Calculated properties

Q: What does r2SCAN+rVV10 give for a random solid solution of Cd₀.₈₇₅Sn₀.₁₂₅Se [P6₃mc] (remark: The cell didn't keep the structure that is given, since its atoms moved up to 0.9 Å from their sites, so its values are those of a distorted form)?
A: The mean lengths of the given structures bonds (Cd–Se) is 2.65 Å and the mean lengths of the given structures bonds (Sn–Se) is 2.84 Å.

Task: estimate the r2SCAN+rVV10 result for a random alloy of B0.967Mn0.033N [P63/mmc] (remark: The cell didn't keep the structure that is given, since its atoms moved up to 1.1 Å from their sites, so its values are those of a distorted form).
Answer: mean lengths of the given structures bonds (B–N) 1.45 Å and mean lengths of the given structures bonds (Mn–N) 1.85 Å

Q: What does DFT-r2SCAN give for a random solid solution of Ru₀.₅Ti₀.₅ [P6₃/mmc] (remark: The cell didn't keep the structure that is given, since the atoms of one kind of site moved 0.44 Å together, its atoms lie 0.43 Å (rms) from their sites and it was strained by 11%, so its values are those of a distorted form)?
A: The mean lengths of the given structures bonds (Ru–Ru) is 2.88 Å, the mean lengths of the given structures bonds (Ru–Ti) is 2.76 Å and the mean lengths of the given structures bonds (Ti–Ti) is 2.91 Å.